Calculated properties

Within DFT-PBEsol, AgTaO3 (space group C2/m, monoclinic) ((010) biaxial strain, ε = +0.8%) is found to have a strain energy of 0.995 meV per atom and a mean in-plane normal stress in the tension-positive convention of 1.380 GPa.
Within DFT-PBEsol, ordered Rb0.75K0.25I (space group Cmmm, orthorhombic) ((001) biaxial strain, ε = -1%) is found to have a strain energy of 0.592 meV per atom and a mean in-plane normal stress in the tension-positive convention of -0.205 GPa.